First-principles data

| compound | space group | case | theory | result |
|---|---|---|---|---|
| As2C2Ti3V | P3m1 | - | r²SCAN | resistivity at 300 K 67.9 μΩ cm |
| AgBa2LiP2 | P-6m2 | - | SOGGA11 | mean electron mass 0.57 electron masses |
| AgAu2CuNi4Pb8 | C2/m | at a pressure of 3 GPa | vdW-DF2 | density of states within about 0.4 eV of the Fermi level 0.545 states/eV per atom |
| Ge2Ni4Sc | P42/mnm | - | r²SCAN | volume 13.2 Å³ per atom |